First-principles data

DFT-r2SCAN gives MgZr3Ti (C2/m) a plasma frequency of 2.30 eV, a rms Fermi velocity of 2.32 ×10⁵ m/s, a resistivity times mean free path of 23.4 ×10⁻¹⁶ Ω m², a lowest plasma frequency of 1.74 eV, a highest plasma frequency of 2.78 eV and a resistivity times mean free path along best axis of 16.5 ×10⁻¹⁶ Ω m².
DFT-r2SCAN gives Rh3Sb2Te2 (P21/c) a plasma frequency of 2.34 eV, a rms Fermi velocity of 3.33 ×10⁵ m/s, a resistivity times mean free path of 32.4 ×10⁻¹⁶ Ω m², a lowest plasma frequency of 1.78 eV, a highest plasma frequency of 2.79 eV and a resistivity times mean free path along best axis of 23.0 ×10⁻¹⁶ Ω m².
r²SCAN+rVV10 predicts that Ba₅Bi₂AsO (Cmc2₁) has a plasma frequency of 1.79 eV, a rms Fermi velocity of 4.49 ×10⁵ m/s, a resistivity times mean free path of 73.7 ×10⁻¹⁶ Ω m², a lowest plasma frequency of 0.19 eV, a highest plasma frequency of 3.06 eV and a resistivity times mean free path along best axis of 25.7 ×10⁻¹⁶ Ω m².
DFT-r2SCAN gives Cu₂Ta₃S₆ (Cmc2₁) a plasma frequency of 2.26 eV, a rms Fermi velocity of 3.58 ×10⁵ m/s, a resistivity times mean free path of 35.9 ×10⁻¹⁶ Ω m², a lowest plasma frequency of 1.59 eV, a highest plasma frequency of 2.74 eV and a resistivity times mean free path along best axis of 26.1 ×10⁻¹⁶ Ω m².
DFT-r2SCAN gives La₃Pd₄In₂ (C2/m) a plasma frequency of 3.11 eV, a rms Fermi velocity of 3.74 ×10⁵ m/s, a resistivity times mean free path of 20.8 ×10⁻¹⁶ Ω m², a lowest plasma frequency of 2.58 eV, a highest plasma frequency of 3.68 eV and a resistivity times mean free path along best axis of 16.8 ×10⁻¹⁶ Ω m².
DFT-r2SCAN gives Zr₆RuAs₂ (P6̄2m) a plasma frequency of 3.32 eV, a rms Fermi velocity of 2.77 ×10⁵ m/s, a resistivity times mean free path of 13.5 ×10⁻¹⁶ Ω m², a lowest plasma frequency of 2.42 eV, a highest plasma frequency of 4.62 eV and a resistivity times mean free path along best axis of 7.70 ×10⁻¹⁶ Ω m².
DFT-r2SCAN gives Y₂Pd₁₂Sn₇ (P3̄) a plasma frequency of 2.78 eV, a rms Fermi velocity of 4.24 ×10⁵ m/s, a resistivity times mean free path of 28.7 ×10⁻¹⁶ Ω m², a lowest plasma frequency of 2.63 eV, a highest plasma frequency of 3.07 eV and a resistivity times mean free path along best axis of 26.4 ×10⁻¹⁶ Ω m².
r²SCAN+rVV10 predicts that La6GeSb2S3 (C2/m) has a plasma frequency of 3.20 eV, a rms Fermi velocity of 5.66 ×10⁵ m/s, a resistivity times mean free path of 28.2 ×10⁻¹⁶ Ω m², a lowest plasma frequency of 3.13 eV, a highest plasma frequency of 3.29 eV and a resistivity times mean free path along best axis of 27.3 ×10⁻¹⁶ Ω m².